Calculated properties

At the CCSD(T) embedded in RPA+ level, Ta(i) diffusion in 3C-carborundum (q=+1) (remark: r2SCAN's barrier changed by -0.30 eV from the smaller supercell to the larger, so it may not be converged in the cell's size; In r2SCAN, at the lowest form, the triplet lies only +0.33 eV from the closed shell before it relaxes, and it has a path only in the smaller cell; In earlier runs, with the minimum in another orientation, r2SCAN's value in the smaller cell differed from the larger cell's by 0.22 eV; HSE06's gap at that k-point is only 0.28 eV in one structure, and the RPA is unsure at small gaps; this method missed its lab check) shows a migration energy for three-dimensional diffusion of 1.33 eV.
According to DFT-HSE06, Ta migration by the interstitial mechanism in GeO2 in P3121 (α-quartz, charge +5) (remark: r2SCAN's barrier changed by +0.38 eV from the smaller supercell to the larger, so it may not be converged in the cell's size) has a migration barrier in all three dimensions of 1.96 eV.
At the RPA+ on HSE06's orbitals level, Fe migration by the interstitial mechanism in BAs (zinc-blende, charge 0, unpaired electrons: 2) (remark: this method missed its lab check) shows a migration energy for three-dimensional diffusion of 2.10 eV.
According to CCSD(T) embedded in RPA+, K migration by the interstitial mechanism in ZnO (wurtzite, charge +1) (remark: this method missed its lab check) has an E_m in the (0 0 1) plane of 0.41 eV.
According to DFT-HSE06, interstitial vanadium diffusion in monoclinic zirconium(IV) oxide (q=+5) (remark: this method missed its lab check) has a migration energy E_m parallel to [1 0 1] of 2.17 eV.
At the DFT-r2SCAN level, Sn migration by the interstitial mechanism in GaAs (zinc-blende, charge +2) shows a migration energy for three-dimensional diffusion of 1.25 eV.
According to RPA+ on HSE06's orbitals, the aluminum–vacancy pair moving on the cadmium sublattice in cadmium(II) telluride (q=-1) (remark: this method missed its lab check) has a migration energy for three-dimensional diffusion of 1.75 eV.
At the r2SCAN+rVV10 on a learned potential's paths level, Sr(i) diffusion in Sr5Sn2As6 in Pbam (ion charge: 2, path: the easiest) shows an E_m of 0.83 eV.
At the r2SCAN on a learned potential's paths level, vacancy-mediated sulfur self-diffusion in Ba2CrNbS6 in C2/m (ion charge: -2, path: the easiest) shows an E_m of 0.70 eV.
At the DFT-HSE06 level, Si(i) diffusion in tetragonal tin(II) oxide in P4/nmm (q=0) (remark: In r2SCAN a form with the displaced host atom further from the guest, or the host further rearranged, lies up to 0.2 eV below the lowest compact form; In r2SCAN, at the lowest form, the triplet lies only +0.07 eV from the closed shell before it relaxes, and no path was calculated in it) shows an E_m in the (0 0 1) plane of 2.07 eV.
According to DFT-HSE06, the nitrogen–vacancy pair moving on the oxygen sublattice in θ-aluminum(III) oxide in C2/m (q=+1) has an E_mig along [0 1 0] of 2.97 eV and a maximum saddle-point energy of jumps in which the solute moves of 2.68 eV.
According to DFT-r2SCAN, Cl(i) diffusion in gallium mononitride (q=-1) (remark: this method missed its lab check) has an E_m in the (0 0 1) plane of 1.16 eV.
According to HSE06 on a learned potential's paths, vacancy-mediated selenium self-diffusion in Mg5TeSe4 in I-4m2 (ion charge: -2, path: the easiest) has an E_m of 1.23 eV.
According to CCSD(T) embedded in RPA+, As(i) diffusion in ordered crystalline indium gallium zinc oxide (q=+3) (remark: this method missed its lab check) has a migration energy E_m parallel to [0 1 0] of 1.49 eV.
At the HSE06 on a learned potential's paths level, Zn migration by the vacancy mechanism in Zn4TeSe3 in P-43m (charge: 2, path: the easiest) shows an E_m of 1.05 eV.
At the DFT-r2SCAN level, Ge migration by the interstitial mechanism in Ga2O3 (β-phase, charge +2) (remark: this method missed its lab check) shows a migration energy E_m parallel to [0 1 0] of 0.80 eV.
At the r2SCAN on a learned potential's paths level, N migration by the vacancy mechanism in Ta5N6 in P63/mcm (path: the easiest) shows an E_m of 4.09 eV.
According to DFT-r2SCAN, Al(i) diffusion in orthorhombic disilicon dinitride oxide in Cmc21 (q=+1) has an E_mig along [0 0 1] of 0.71 eV, a (0 1 0) in-plane migration barrier (upper bound) of 2.92 eV and a migration barrier ΔE_m in all three dimensions (upper limit) of 3.23 eV.
According to DFT-HSE06, Na migration by the interstitial mechanism in Y2O3 in Ia-3 (bixbyite, charge +1) has a migration barrier in all three dimensions of 1.08 eV.
At the DFT-r2SCAN level, Al(i) diffusion in bulk 2H-tungsten(IV) sulfide in P63/mmc (q=+1) (remark: r2SCAN's barrier changed by -0.12 eV from the smaller supercell to the larger, so it may not be converged in the cell's size) shows an E_m in the (0 0 1) plane of 1.41 eV.
According to CCSD(T) embedded in RPA+, Cu(i) diffusion in rutile tin(IV) oxide (q=+1) (remark: In this method r2SCAN's two structures are level within 0.03 eV, so they probably aren't its own minimum and saddle, and its own barrier may be higher; this method missed its lab check) has a migration energy E_m parallel to [0 0 1] of 0.00 eV.
At the DFT-r2SCAN level, the carbon–vacancy pair moving on the nitrogen sublattice in hexagonal boron nitride (q=0) (remark: this method missed its lab check) shows a migration energy for three-dimensional diffusion of 5.94 eV.
According to RPA+ on HSE06's orbitals, S migration by the interstitial mechanism in HfO2 (polar orthorhombic, charge -2) (remark: this method missed its lab check) has a migration energy E_m parallel to [0 0 1] of 1.14 eV.
According to RPA+ on HSE06's orbitals, Mg(i) diffusion in gallium monophosphide (q=+2) has a migration energy for three-dimensional diffusion of 1.05 eV.